Simulation summary

When Cd2Ge2As3P in C2 (at 300 K) is calculated with r²SCAN+rVV10, the κ_lat (a axis) is 6.8 W/m·K, the b-direction phonon thermal conductivity k_ph is 7.3 W/m·K and the κ_lat (c axis) is 7.2 W/m·K. We ran r2SCAN on LaHfTaO6 in P-31c (at 600 K) and found that its κ_lat (a axis) is 2.7 W/m·K, its b-direction phonon thermal conductivity k_ph is 2.7 W/m·K and its κ_lat (c axis) is 2.1 W/m·K. We ran r²SCAN+U on Ti2MnZnO6 in R3, #146 (at 600 K) and found that its κ_L is 3.1 W/m·K, its lattice thermal conductivity without isotope scattering is 3.2 W/m·K, its lattice thermal conductivity of a polycrystal with 100 nm grains is 2.6 W/m·K, its lattice thermal diffusivity is 0.87 mm²/s, its ρc_v is 3.62 MJ/(m³ K) and its heat-capacity-weighted anharmonic linewidth-to-frequency ratio in percent is 6.8. When PrNaO2 in I41/amd, #141 (at 300 K) is calculated with r2SCAN, the κ_L is 6.2 W/m·K, the lattice thermal conductivity without isotope scattering is 6.2 W/m·K, the lattice thermal conductivity of a polycrystal with 100 nm grains is 3.9 W/m·K, the lattice thermal diffusivity is 2.7 mm²/s, the ρc_v is 2.26 MJ/(m³ K) and the heat-capacity-weighted anharmonic linewidth-to-frequency ratio in percent is 3.0. We ran r2SCAN on indium sulfide in R-3, #148 (at 300 K) and found that its κ_L is 2.1 W/m·K, its lattice thermal conductivity without isotope scattering is 2.1 W/m·K, its lattice thermal conductivity of a polycrystal with 100 nm grains is 1.4 W/m·K, its lattice thermal diffusivity is 1.3 mm²/s, its ρc_v is 1.66 MJ/(m³ K) and its heat-capacity-weighted anharmonic linewidth-to-frequency ratio in percent is 4.5. We ran r²SCAN+U on TiMnTeO6 in P-31c, #163 (at 600 K) and found that its κ_lat (a axis) is 3.2 W/m·K, its b-direction phonon thermal conductivity k_ph is 3.2 W/m·K and its κ_lat (c axis) is 2.1 W/m·K. When PdSb2O6 in P42/mnm, #136 (at 300 K) is calculated with r2SCAN, the κ_lat (a axis) is 25 W/m·K, the b-direction phonon thermal conductivity k_ph is 25 W/m·K and the κ_lat (c axis) is 28 W/m·K. When La3GaO6 in Cmc21 (at 600 K) is calculated with r2SCAN, the κ_L is 1.8 W/m·K, the lattice thermal conductivity without isotope scattering is 1.8 W/m·K, the lattice thermal conductivity of a polycrystal with 100 nm grains is 1.5 W/m·K, the lattice thermal diffusivity is 0.74 mm²/s, the ρc_v is 2.49 MJ/(m³ K) and the heat-capacity-weighted anharmonic linewidth-to-frequency ratio in percent is 5.7. We ran r2SCAN on magnesium sulfide in R3m, #160 (at 600 K) and found that its κ_L is 14 W/m·K, its lattice thermal conductivity without isotope scattering is 15 W/m·K, its lattice thermal conductivity of a polycrystal with 100 nm grains is 9.4 W/m·K, its lattice thermal diffusivity is 8.1 mm²/s, its ρc_v is 1.76 MJ/(m³ K) and its heat-capacity-weighted anharmonic linewidth-to-frequency ratio in percent is 1.9. When Ba2HOBr in P3m1 (at 300 K) is calculated with r²SCAN+rVV10, the κ_lat (a axis) is 4.7 W/m·K, the b-direction phonon thermal conductivity k_ph is 4.7 W/m·K and the κ_lat (c axis) is 3.2 W/m·K. We ran r2SCAN on ScYLa2S6 in P21/c, #14 (at 300 K) and found that its κ_lat (a axis) is 1.5 W/m·K, its b-direction phonon thermal conductivity k_ph is 1.9 W/m·K and its κ_lat (c axis) is 1.6 W/m·K. We ran r²SCAN+U on FeBiSbO6 in P312, #149 (at 600 K) (remark: metallic, and in good metals electrons carry most of the heat; the lattice part leaves out scattering by electrons, so may be too high) and found that its κ_lat (a axis) is 2.9 W/m·K, its b-direction phonon thermal conductivity k_ph is 2.9 W/m·K and its κ_lat (c axis) is 2.2 W/m·K. Experimentally, BiSbTe3 (R-3m) has a thermal conductivity of 0.6 W/(m K) (single crystal, in the basal plane, 298 K, lattice part, p-type) and a thermal conductivity of 1 W/(m K) (lattice part, p-type). When BiSbTe3 in R3m, #160 (at 300 K) is calculated with r²SCAN+rVV10, the κ_lat (a axis) is 1.9 W/m·K, the b-direction phonon thermal conductivity k_ph is 1.9 W/m·K and the κ_lat (c axis) is 0.62 W/m·K. When monoclinic lanthanum tantalate (at 300 K) is calculated with r2SCAN, the κ_L is 2.8 W/m·K, the lattice thermal conductivity without isotope scattering is 2.8 W/m·K, the lattice thermal conductivity of a polycrystal with 100 nm grains is 2.4 W/m·K, the lattice thermal diffusivity is 1.2 mm²/s, the ρc_v is 2.39 MJ/(m³ K) and the heat-capacity-weighted anharmonic linewidth-to-frequency ratio in percent is 2.8. When Cs2Nb3O5Cl7 in C2/c (at 300 K) is calculated with r²SCAN+rVV10, the κ_L is 0.75 W/m·K, the lattice thermal conductivity without isotope scattering is 0.76 W/m·K, the lattice thermal conductivity of a polycrystal with 100 nm grains is 0.73 W/m·K, the lattice thermal diffusivity is 0.49 mm²/s, the ρc_v is 1.53 MJ/(m³ K) and the heat-capacity-weighted anharmonic linewidth-to-frequency ratio in percent is 6.1. When strontium sulfate in P6422, #181 (at 600 K) is calculated with r2SCAN, the κ_lat (a axis) is 1.2 W/m·K and the b-direction phonon thermal conductivity k_ph is 1.2 W/m·K. We ran r2SCAN on AgBaLiGeS4 in I-4, #82 (at 300 K) and found that its κ_lat (a axis) is 1.1 W/m·K, its b-direction phonon thermal conductivity k_ph is 1.1 W/m·K and its κ_lat (c axis) is 1.1 W/m·K. When Ti2MnCaO6 in P42mc, #105 (at 600 K) is calculated with r²SCAN+U, the κ_L is 2.6 W/m·K, the lattice thermal conductivity without isotope scattering is 2.6 W/m·K, the lattice thermal conductivity of a polycrystal with 100 nm grains is 2.4 W/m·K, the lattice thermal diffusivity is 0.72 mm²/s, the ρc_v is 3.57 MJ/(m³ K) and the heat-capacity-weighted anharmonic linewidth-to-frequency ratio in percent is 7.6. When SrBa8Sb6 in R-3, #148 (at 300 K) is calculated with r²SCAN+rVV10, the κ_L is 1.0 W/m·K, the lattice thermal conductivity without isotope scattering is 1.0 W/m·K, the lattice thermal conductivity of a polycrystal with 100 nm grains is 0.72 W/m·K, the lattice thermal diffusivity is 1.1 mm²/s, the ρc_v is 0.94 MJ/(m³ K) and the heat-capacity-weighted anharmonic linewidth-to-frequency ratio in percent is 3.3. We ran r2SCAN on magnesium phosphide in P42/nmc, #137 (at 600 K) and found that its κ_lat (a axis) is 2.6 W/m·K, its b-direction phonon thermal conductivity k_ph is 2.6 W/m·K and its κ_lat (c axis) is 2.5 W/m·K. When La4YN5 in I4 (at 300 K) is calculated with r2SCAN, the κ_L is 3.8 W/m·K, the lattice thermal conductivity without isotope scattering is 3.8 W/m·K, the lattice thermal conductivity of a polycrystal with 100 nm grains is 3.2 W/m·K, the lattice thermal diffusivity is 1.9 mm²/s, the ρc_v is 2.05 MJ/(m³ K) and the heat-capacity-weighted anharmonic linewidth-to-frequency ratio in percent is 4.9. We ran r2SCAN on X1-LSO (at 600 K) and found that its κ_L is 2.1 W/m·K, its lattice thermal conductivity without isotope scattering is 2.1 W/m·K, its lattice thermal conductivity of a polycrystal with 100 nm grains is 1.8 W/m·K, its lattice thermal diffusivity is 0.69 mm²/s, its ρc_v is 3.08 MJ/(m³ K) and its heat-capacity-weighted anharmonic linewidth-to-frequency ratio in percent is 4.1. When InSr3P3 in Pnma, #62 (at 600 K) is calculated with r²SCAN+rVV10, the κ_lat (a axis) is 0.76 W/m·K, the b-direction phonon thermal conductivity k_ph is 1.6 W/m·K and the κ_lat (c axis) is 0.94 W/m·K. When garnet-type Cr2Sr3Ge3O12 (at 600 K) is calculated with r²SCAN+U, the κ_L is 4.5 W/m·K, the lattice thermal conductivity without isotope scattering is 4.7 W/m·K, the lattice thermal conductivity of a polycrystal with 100 nm grains is 3.1 W/m·K, the lattice thermal diffusivity is 1.5 mm²/s, the ρc_v is 3.07 MJ/(m³ K) and the heat-capacity-weighted anharmonic linewidth-to-frequency ratio in percent is 2.4.